DFT results

Within DFT (PBEsol), Co3Mn5V3Zn [P3m1, trigonal] (on the lattice of Nb3Mn5Co3Zn) (remark: doubtful) is found to have a D(E) averaged from about 0.4 eV below to about 0.4 eV above E_F of 1.330 states/eV per atom, a spin polarization P close to the Fermi level of -4.39 % and a maximum local spin moment of 1.336 μB.